{"compound": "CuZnPdF6", "space_group": "C2/c, no. 15", "method": "r2SCAN+U", "F 2p orbital occupancy per atom": 5.7, "centroid of the occupied F 2p PDOS (E_VBM = 0) [eV]": -4.18}
{"compound": "Cs4HgGa12Sb6P4", "space_group": "I-43m, no. 217", "system": "temperature: 900, bands: hse06, carriers: electrons, doping: 19", "method": "phonons at Γ and the response to a field (r2SCAN)", "static dielectric constant used in AMSET": 17.4, "polar phonon effective energy ħω_eff [meV]": 22}
{"compound": "RbAu", "space_group": "Pm-3m, no. 221", "method": "r2SCAN", "strongest IR peak position [cm⁻¹]": 71, "I_IR of the strongest band [km/mol]": 64.5, "sum of infrared (IR) band intensities [km/mol]": 64.5, "maximum polar LO phonon wavenumber [cm⁻¹]": 90}
{"compound": "Ba2LaLuGa2O8", "space_group": "P21, no. 4", "method": "r2SCAN", "cell volume per atom [Å³/atom]": 14.4}
{"compound": "Fm-3m CoSi2(111) on R-3m GeSb2Te4(0001)", "method": "r2SCAN+rVV10", "remark": "this method failed a lab check: work of separation", "work of interfacial separation [J m-2]": 0.535}
{"compound": "Ba4Sr4Ca4H5F19", "space_group": "P-42m, no. 111", "system": "(113) face", "method": "r2SCAN", "γ_surf [J m-2]": 0.45}
{"compound": "Ba2BeTe3", "space_group": "Pnma, no. 62", "method": "r2SCAN", "D_calc [g/cm3]": 5.26, "formation energy with respect to competing phases [meV atom⁻¹]": 70, "cohesive energy E_c [eV per atom]": 3.95}
{"compound": "Pt3Ag2Au", "space_group": "P-3m1, no. 164", "method": "r2SCAN", "Im ε_inter at ħω = 0.5 eV": 39, "Im ε_inter at ħω = 0.75 eV": 39, "Im ε_inter at ħω = 1 eV": 32, "Im ε_inter at ħω = 1.25 eV": 24, "Im ε_inter at ħω = 1.5 eV": 19, "Im ε_inter at ħω = 2 eV": 15}
{"compound": "Mg(10-10) on top of tetragonal YSi2(103)", "method": "r2SCAN+rVV10", "work of interfacial separation [J m-2]": 1.37, "minimum interfacial distance [Å]": 2.56, "work function of Mg minus that of YSi2 [eV]": -0.69}
{"compound": "Sr2HfSe4", "space_group": "Pbam", "method": "r2SCAN", "r²SCAN energy gap without spin-orbit interaction [eV]": 1.37}
{"compound": "monolayer HfS3 stacked on monolayer BiOI", "method": "r2SCAN+rVV10", "interlayer binding energy per unit area [meV Å⁻²]": 13.70, "d_int [Å]": 3.614}
{"compound": "MgZn2-type ThTc2", "method": "PBEsol with spin–orbit coupling", "maximum phonon energy [meV]": 33}
{"compound": "Sc2Rh3In2", "space_group": "R-3m, no. 166", "method": "r2SCAN", "cell volume per atom [Å³/atom]": 18.2}
{"compound": "LaCoGe", "space_group": "P4/nmm", "method": "r2SCAN", "Co–Ge nearest-neighbor distance [Å]": 2.49, "La–Co nearest-neighbor distance [Å]": 2.99}
{"compound": "Ti3CoRh2", "space_group": "P4/mmm, no. 123", "method": "r2SCAN", "ρλ figure of merit along the worst transport axis [×10⁻¹⁶ Ω m²]": 25.3}
{"compound": "ScRe2CoB3", "space_group": "Cmcm, no. 63", "method": "r2SCAN", "formation energy per atom [eV per atom]": -0.41}
{"compound": "Sc2S3", "space_group": "Fddd, no. 70", "system": "scandium vacancy, 16g site at (0.12, 0.12, 0.38)", "method": "r2SCAN with HSE06 band edges", "zero-phonon line for hole capture in charge state 0 [eV]": 1.21, "classical barrier ΔE_b for non-radiative hole capture in the 0 charge state [eV]": 0.00}
{"compound": "FrRbH2Cl4", "space_group": "I422", "method": "r2SCAN+rVV10 shifted to the HSE06 gap", "n_∞": 1.62, "high-frequency dielectric constant": 2.63, "real refractive index (589 nm)": 1.64, "zero-frequency electronic birefringence Δn(0)": 0.085, "birefringence Δn at 589 nm": 0.091, "V_d": 48}
{"compound": "As2Se2S", "space_group": "C2/m, no. 12", "system": "tin substitutional on arsenic, on the 4i (0.11, 0, 0.42) site", "method": "r2SCAN+rVV10 with HSE06 band edges", "(+/-) thermodynamic transition level above the valence band edge [eV]": 0.24, "(+/-) thermodynamic transition level below the conduction band edge [eV]": 0.87}
{"compound": "C12H12BIN8Pb", "space_group": "P-1, no. 2", "system": "(011) face, I (out of CNH3I) termination above H, Pb, C (out of C2H), N, a half-occupied layer of H, CH (out of C2H), NH, C, C2N, CNH3 (out of CNH3I) and CH", "method": "r2SCAN+rVV10", "γ_surf [J m-2]": 0.20}
{"compound": "Ba8BiSb3At4", "space_group": "R-3m, no. 166", "method": "r2SCAN+rVV10", "Ba–Sb nearest-neighbor distance [Å]": 3.43, "Ba–Bi nearest-neighbor distance [Å]": 3.46, "Ba–At nearest-neighbor distance [Å]": 3.77}
{"compound": "Mg2Pt4Pd2B", "system": "(101)-oriented film, thickness ≈ 9 Å, indexed as {111} in the underlying cubic cell, Hg substituted for the outermost Mg", "method": "LDA", "vacuum work function [eV]": 5.50}
{"compound": "InSbSe4", "space_group": "P2/m, no. 10", "method": "r2SCAN with spin–orbit coupling", "remark": "The undoped crystal's own electrons and holes change the coefficient by 10 μV/K or more up to 10²⁰ per cm³ at 300 K, up to 10²¹ at 600 K and up to 10²¹ at 900 K, and the second set's often at heavier doping and lower temperature too. Those values, of which some even have their sign reversed, hang on the overlap, and on giving electrons and holes the same relaxation time. r2SCAN can close a real gap. HSE06 gives these bands a gap of 0.11 eV", "Seebeck coefficient at zero doping and 300 K with 1/τ(E) ∝ DOS(E) [μV/K]": -39, "Seebeck coefficient at zero doping and 600 K with 1/τ(E) ∝ DOS(E) [μV/K]": -77, "Seebeck coefficient at zero doping and 900 K with 1/τ(E) ∝ DOS(E) [μV/K]": -76}
{"compound": "K5WO6", "space_group": "C2/m, no. 12", "method": "r2SCAN", "unscreened plasma frequency [eV]": 0.59, "v_F,rms [×10⁵ m/s]": 0.57, "ρ_0λ product [×10⁻¹⁶ Ω m²]": 87.0, "ω_p,min [eV]": 0.31, "highest plasma frequency ω_p in any direction [eV]": 0.76, "best-axis ρλ [×10⁻¹⁶ Ω m²]": 53.5}